Q: What does r²SCAN+rVV10 give for Ge2Pd6Te [P-62m, #189]?
A: The net magnetic moment μ is 0.00 μ_B/atom.